crystal	space group	system	theory	result
Rb2LiAlF6	P-3m1	(11-20) surface plane, 5.9 Å film	DFT (PBEsol)	specific surface energy 0.25 J m-2
WCr7	R-3m	-	r2SCAN meta-GGA	cell volume per atom 13.3 Å³ per atom